Computed values

## Cs2KGdBr6 (Fm-3m, no. 225)
r2SCAN+rVV10 results
highest NQR line (Br): 17.4 MHz

## C13H12ClNO (P-1, no. 2)
r2SCAN+rVV10 results
hole mass (at 14° from c): 3.1 m_e
hole mass (at 12° from the normal to the ac plane): 3.5 m_e
hole mass (at 9° from the normal to the bc plane): 25 m_e

## C6H5ClIN (P2_12_12_1, no. 19)
r2SCAN+rVV10 results
mean Bader charge (C): 0.05 e
mean Bader charge (H): 0.22 e
mean Bader charge (N): -1.25 e
mean Bader charge (I): 0.12 e
mean Bader charge (Cl): -0.28 e

## BaSr2MgSi2O8 (P-3m1, no. 164), missing barium atom (VBa)
HSE06 results
remark: further charges may be stable
transition level above valence band (-1/-2): 0.99 eV
transition level below conduction band (-1/-2): 5.67 eV

## NaCuZrS3 (Cmcm, no. 63), missing zirconium atom (VZr), under the most favorable growth conditions for the defect
r2SCAN with HSE06 band edges results
formation energy with Fermi level at valence band top (charge 0): 2.46 eV
formation energy with Fermi level at valence band top (charge -1): 3.01 eV
formation energy with Fermi level at valence band top (charge -3): 3.75 eV
formation energy with Fermi level at valence band top (charge -4): 4.50 eV

## Rb3LaPu2O9 (P3m1, no. 156)
r2SCAN results
net spin moment (with spin-orbit coupling): 1.88 μB per formula unit

## La2TaIr4Ge3 (P-4m2, no. 115)
r2SCAN results
electrons per atom (filled shells, Ir 5d): 8.0
band centre from the Fermi level (filled shells, Ir 5d): -3.20 eV
electrons per atom (filled shells, Ge 4s): 1.4
band centre from the Fermi level (filled shells, Ge 4s): -9.60 eV
electrons per atom (filled shells, Ge 4p): 2.9
band centre from the Fermi level (filled shells, Ge 4p): -3.99 eV

## Y3ScC2Se2 (P3m1)
r2SCAN results
mean electron effective mass: 0.31 m_e

## Cd2HgSeTe2 (Cm)
PBEsol results
volume: 32.2 Å³/atom

## Si(110) contacted by NbAu2
r2SCAN with HSE06 band edges results
remark: this method failed its lab check
electron barrier: 0.60 eV
hole barrier: 0.52 eV

## Ti2CoNiPt2Al2 (P-4m2, no. 115)
r2SCAN results
elastic constant (C11): 309 GPa
elastic constant (C12): 97.0 GPa
elastic constant (C13): 169 GPa
elastic constant (C33): 233 GPa
elastic constant (C44): 100 GPa
elastic constant (C66): 24.2 GPa

## Sc4AgGa3 (P4/mmm)
r2SCAN results
shear modulus: 42.1 GPa
Young's modulus: 109 GPa
Poisson ratio: 0.29
density: 5.42 g/cm³
hydrostatic bulk modulus: 86.9 GPa
universal anisotropy index: 2.0